Computed values

ordered Ga0.125Al0.875N (Cmmm, no. 65), +2% biaxial strain in the (001) plane; DFT (PBEsol); minimum optical phonon frequency ω_min at the Γ point (imaginary modes negative): 164.9 cm⁻¹; average lattice thermal conductivity at room temperature: 21.30 W/(m K); direction-averaged lattice contribution to the thermal conductivity at room temperature with every element isotopically pure: 21.37 W/(m K)
AuCuV2 (P4mm, no. 99); PET-MAD-S 1.6 (machine-learned potential); minimum optical phonon frequency ω_min at the Γ point (imaginary modes negative): 136.9 cm⁻¹
ordered CdS0.5Se0.25Te0.25 (P-4m2, no. 115); PET-MAD-S 1.6 (machine-learned potential); minimum optical phonon frequency ω_min at the Γ point (imaginary modes negative): 36.39 cm⁻¹; average lattice thermal conductivity at room temperature: 5.017 W/(m K); lattice thermal conductivity κ_⊥ (normal to c) at room temperature: 5.258 W/(m K); κ_L along the c axis at room temperature: 4.535 W/(m K); direction-averaged lattice contribution to the thermal conductivity at room temperature with every element isotopically pure: 5.114 W/(m K)
AlCrNiTi (F-43m, no. 216), +2.4% uniaxial strain along [001]; DFT (PBEsol); minimum optical phonon frequency ω_min at the Γ point (imaginary modes negative): 210.7 cm⁻¹
Pd3Zn (Pm-3m), +0.75% biaxial strain in the (001) plane; HSE12; minimum optical phonon frequency ω_min at the Γ point (imaginary modes negative): 127.2 cm⁻¹
wurtzite MgTe (P63mc), -0.75% biaxial strain in the (0001) plane; r2SCAN meta-GGA; minimum optical phonon frequency ω_min at the Γ point (imaginary modes negative): 41.04 cm⁻¹; average lattice thermal conductivity at room temperature: 15.21 W/(m K); lattice thermal conductivity κ_⊥ (normal to c) at room temperature: 14.24 W/(m K); κ_L along the c axis at room temperature: 17.14 W/(m K); direction-averaged lattice contribution to the thermal conductivity at room temperature with every element isotopically pure: 15.99 W/(m K)
delafossite CuLaO2 (R-3m, no. 166); r2SCAN meta-GGA; minimum optical phonon frequency ω_min at the Γ point (imaginary modes negative): 114.8 cm⁻¹
Y2BiO2 (I4/mmm), +4.5% uniaxial strain along [100]; PET-OMat-S (machine-learned potential); minimum optical phonon frequency ω_min at the Γ point (imaginary modes negative): 51.65 cm⁻¹
Ba2Br2O2Zn (C2/m, no. 12), on the lattice of Sr2ZnO2Br2; DFT (PBEsol); minimum optical phonon frequency ω_min at the Γ point (imaginary modes negative): 73.57 cm⁻¹; relative permittivity ε_r (electronic contribution, averaged over directions): 4.258; n_∞ (orientational average): 2.063
ordered ZnS0.25Se0.75 (P3m1, no. 156), -0.5% biaxial strain in the (0001) plane; r2SCAN meta-GGA; minimum optical phonon frequency ω_min at the Γ point (imaginary modes negative): 44.69 cm⁻¹; relative permittivity ε_r (electronic contribution, averaged over directions): 6.067; n_∞ (orientational average): 2.463
GaPdPt2 (P4/mmm, no. 123); HSE06 hybrid DFT; minimum optical phonon frequency ω_min at the Γ point (imaginary modes negative): 68.39 cm⁻¹
MoW2 (Cmcm, no. 63); EAM (force field); minimum optical phonon frequency ω_min at the Γ point (imaginary modes negative): 117.7 cm⁻¹